Calculated properties

Li4 Pa1 Se4 (space group No. 12)
functional: r²SCAN
energy above hull (E_hull): 8 meV per atom
cohesive energy: 4.04 eV per atom
crystallographic density Dx: 4.11 g/cm^3
SOC-corrected formation energy: -1.507 eV per atom